Simulation summary

Task: estimate the r²SCAN result for Au2Ga3 (space group #164).
Answer: avg. Bader vol. (Au) 24.0 Å3 and avg. Bader vol. (Ga) 15.6 Å3

Q: What does r²SCAN give for Rh2FeGa (space group #225)?
A: The avg. Bader vol. (Rh) is 16.3 Å3, the avg. Bader vol. (Fe) is 10.0 Å3 and the avg. Bader vol. (Ga) is 11.1 Å3.

Q: What does r2SCAN+rVV10 give for FrReBr6 (space group C2/c)?
A: The avg. Bader vol. (Fr) is 39.4 Å3, the avg. Bader vol. (Re) is 14.3 Å3 and the avg. Bader vol. (Br) is 33.5 Å3.

Task: estimate the r²SCAN result for Sr3Ag2Al4 (space group #12).
Answer: avg. Bader vol. (Sr) 21.8 Å3, avg. Bader vol. (Ag) 34.8 Å3 and avg. Bader vol. (Al) 26.9 Å3